Simulation summary

TiVNb2O8 [Immm] by SevenNet-0 (machine-learned potential) (remark: doubtful: the cell and its end members may not have kept one structure) => energy of mixing from VNbO4 and TiNbO4 in the Cmm2 structure -20.28 meV/atom